DFT results

formula & space group & theory & result \\
\hline
LaScPd & P4/nmm & r2SCAN & states at the Fermi level per eV per atom of its element (La 5d) 1.42; states at the Fermi level per eV per atom of its element (La 4f) 0.092; states at the Fermi level per eV per atom of its element (Sc 3d) 0.95; states at the Fermi level per eV per atom of its element (Pd 4d) 0.13 \\
La8Ir3AsTe4 & R-3m & r2SCAN+rVV10 & states at the Fermi level per eV per atom of its element (La 5d) 0.76; states at the Fermi level per eV per atom of its element (La 4f) 0.071; states at the Fermi level per eV per atom of its element (Ir 5d) 0.090; states at the Fermi level per eV per atom of its element (As 4s) 0.003; states at the Fermi level per eV per atom of its element (As 4p) 0.17; states at the Fermi level per eV per atom of its element (Te 5s) 0.010 \\
YMg2Ag2Sn2 & R-3m & r2SCAN & states at the Fermi level per eV per atom of its element (Y 4d) 0.68; states at the Fermi level per eV per atom of its element (Ag 4d) 0.029; states at the Fermi level per eV per atom of its element (Sn 5s) 0.017; states at the Fermi level per eV per atom of its element (Sn 5p) 0.29 \\
CeAgI6 & P-1 & r2SCAN+rVV10 & states at the Fermi level per eV per atom of its element (Ag 4d) 0.25; states at the Fermi level per eV per atom of its element (Ce 5d) 0.019; states at the Fermi level per eV per atom of its element (Ce 4f) 0.22; states at the Fermi level per eV per atom of its element (I 5p) 0.24 \\
rock-salt ScAs & - & r2SCAN & states at the Fermi level per eV per atom of its element (Sc 3d) 0.13; states at the Fermi level per eV per atom of its element (As 4s) 0.00; states at the Fermi level per eV per atom of its element (As 4p) 0.074 \\
Pd5AlSi & P4/mmm & r2SCAN & states at the Fermi level per eV per atom of its element (Pd 4d) 0.15; states at the Fermi level per eV per atom of its element (Al 3p) 0.19; states at the Fermi level per eV per atom of its element (Si 3p) 0.35 \\
Zr2PtAu & P2_1/m & r2SCAN & states at the Fermi level per eV per atom of its element (Zr 4d) 0.87; states at the Fermi level per eV per atom of its element (Pt 5d) 0.13; states at the Fermi level per eV per atom of its element (Au 5d) 0.096 \\
Mg6Pd10Cu & P-31m & r2SCAN & states at the Fermi level per eV per atom of its element (Pd 4d) 0.18; states at the Fermi level per eV per atom of its element (Cu 3d) 0.089 \\
Y3RuRh2 & Cmmm & r2SCAN & states at the Fermi level per eV per atom of its element (Y 4d) 0.27; states at the Fermi level per eV per atom of its element (Ru 4d) 0.27; states at the Fermi level per eV per atom of its element (Rh 4d) 0.23 \\
CrSnSe3 & R-3 & r2SCAN & states at the Fermi level per eV per atom of its element (Cr 3d) 0.37; states at the Fermi level per eV per atom of its element (Sn 5s) 0.35; states at the Fermi level per eV per atom of its element (Sn 5p) 0.050; states at the Fermi level per eV per atom of its element (Se 4p) 0.36 \\
CaSc2MgZn4 & R-3m & r2SCAN & states at the Fermi level per eV per atom of its element (Ca 3d) 0.50; states at the Fermi level per eV per atom of its element (Sc 3d) 0.95; states at the Fermi level per eV per atom of its element (Zn 3d) 0.009 \\
Mg2Cu4Ga3 & Cmce & r2SCAN & states at the Fermi level per eV per atom of its element (Cu 3d) 0.10; states at the Fermi level per eV per atom of its element (Ga 4s) 0.089; states at the Fermi level per eV per atom of its element (Ga 4p) 0.48 \\
Sr2Rh3Ge2 & Pmma & r2SCAN & states at the Fermi level per eV per atom of its element (Sr 4d) 0.29; states at the Fermi level per eV per atom of its element (Rh 4d) 0.49; states at the Fermi level per eV per atom of its element (Ge 4s) 0.037; states at the Fermi level per eV per atom of its element (Ge 4p) 0.51 \\
Pd2PtBi4 & R-3m & r2SCAN & states at the Fermi level per eV per atom of its element (Pd 4d) 0.29; states at the Fermi level per eV per atom of its element (Pt 5d) 0.42; states at the Fermi level per eV per atom of its element (Bi 6s) 0.055; states at the Fermi level per eV per atom of its element (Bi 6p) 0.53 \\
ScCo6Si4 & P-6m2 & r2SCAN & states at the Fermi level per eV per atom of its element (Sc 3d) 0.35; states at the Fermi level per eV per atom of its element (Co 3d) 0.62; states at the Fermi level per eV per atom of its element (Si 3p) 0.12 \\
TaV2Mo & P4/mmm & r2SCAN & states at the Fermi level per eV per atom of its element (Ta 5d) 0.86; states at the Fermi level per eV per atom of its element (V 3d) 1.22; states at the Fermi level per eV per atom of its element (Mo 4d) 0.71 \\
DyRhGe2 & Immm & r2SCAN & states at the Fermi level per eV per atom of its element (Dy 5d) 0.32; states at the Fermi level per eV per atom of its element (Rh 4d) 0.26; states at the Fermi level per eV per atom of its element (Ge 4s) 0.021; states at the Fermi level per eV per atom of its element (Ge 4p) 0.16 \\
CaMnIn5 & P4/mmm & r2SCAN & states at the Fermi level per eV per atom of its element (Ca 3d) 0.29; states at the Fermi level per eV per atom of its element (Mn 3d) 0.57; states at the Fermi level per eV per atom of its element (In 5s) 0.078; states at the Fermi level per eV per atom of its element (In 5p) 0.29 \\
ScNiRh4In2 & P4/mmm & r2SCAN & states at the Fermi level per eV per atom of its element (Sc 3d) 0.11; states at the Fermi level per eV per atom of its element (Ni 3d) 0.81; states at the Fermi level per eV per atom of its element (Rh 4d) 0.25; states at the Fermi level per eV per atom of its element (In 5s) 0.007; states at the Fermi level per eV per atom of its element (In 5p) 0.071 \\
YRh2Cu3 & P6/mmm & r2SCAN & states at the Fermi level per eV per atom of its element (Y 4d) 0.57; states at the Fermi level per eV per atom of its element (Rh 4d) 1.48; states at the Fermi level per eV per atom of its element (Cu 3d) 0.23 \\
Cu4Zn5Ga & C2/m & r2SCAN & states at the Fermi level per eV per atom of its element (Cu 3d) 0.078; states at the Fermi level per eV per atom of its element (Zn 3d) 0.006; states at the Fermi level per eV per atom of its element (Ga 4s) 0.078; states at the Fermi level per eV per atom of its element (Ga 4p) 0.48 \\
ZnZr4S8 & R-3m & r2SCAN & states at the Fermi level per eV per atom of its element (Zn 3d) 0.005; states at the Fermi level per eV per atom of its element (Zr 4d) 1.05; states at the Fermi level per eV per atom of its element (S 3p) 0.10 \\
HfMn2Pd8 & C2/m & r2SCAN & states at the Fermi level per eV per atom of its element (Hf 5d) 0.66; states at the Fermi level per eV per atom of its element (Mn 3d) 0.23; states at the Fermi level per eV per atom of its element (Pd 4d) 0.25 \\
La2PdAg & P2_1/m & r2SCAN & states at the Fermi level per eV per atom of its element (La 5d) 1.24; states at the Fermi level per eV per atom of its element (La 4f) 0.12; states at the Fermi level per eV per atom of its element (Pd 4d) 0.13; states at the Fermi level per eV per atom of its element (Ag 4d) 0.043 \\
ScMgAuZn & F-43m & r2SCAN & states at the Fermi level per eV per atom of its element (Sc 3d) 1.21; states at the Fermi level per eV per atom of its element (Au 5d) 0.084; states at the Fermi level per eV per atom of its element (Zn 3d) 0.012 \\
Ag5AuSe4 & C2/m & r2SCAN & states at the Fermi level per eV per atom of its element (Ag 4d) 0.053; states at the Fermi level per eV per atom of its element (Au 5d) 0.13; states at the Fermi level per eV per atom of its element (Se 4p) 0.32 \\
La5SbSe4 & Immm & r2SCAN+rVV10 & states at the Fermi level per eV per atom of its element (La 5d) 0.80; states at the Fermi level per eV per atom of its element (La 4f) 0.19; states at the Fermi level per eV per atom of its element (Sb 5s) 0.003; states at the Fermi level per eV per atom of its element (Sb 5p) 0.11; states at the Fermi level per eV per atom of its element (Se 4p) 0.063 \\
Pd2PtZn3 & P4/mmm & r2SCAN & states at the Fermi level per eV per atom of its element (Pd 4d) 0.10; states at the Fermi level per eV per atom of its element (Pt 5d) 0.11; states at the Fermi level per eV per atom of its element (Zn 3d) 0.007 \\
MnAu3Zn & P2_1/m & r2SCAN & states at the Fermi level per eV per atom of its element (Mn 3d) 0.30; states at the Fermi level per eV per atom of its element (Au 5d) 0.054; states at the Fermi level per eV per atom of its element (Zn 3d) 0.005 \\
NiPt2 & Cmcm & r2SCAN & states at the Fermi level per eV per atom of its element (Ni 3d) 1.28; states at the Fermi level per eV per atom of its element (Pt 5d) 0.70 \\
Sc2TlP & R-3m & r2SCAN & states at the Fermi level per eV per atom of its element (Sc 3d) 0.74; states at the Fermi level per eV per atom of its element (Tl 6s) 0.025; states at the Fermi level per eV per atom of its element (Tl 6p) 0.45; states at the Fermi level per eV per atom of its element (P 3p) 0.045 \\
Ca6ZnAl & I4/mmm & r2SCAN & states at the Fermi level per eV per atom of its element (Ca 3d) 0.55; states at the Fermi level per eV per atom of its element (Zn 3d) 0.007; states at the Fermi level per eV per atom of its element (Al 3p) 0.61 \\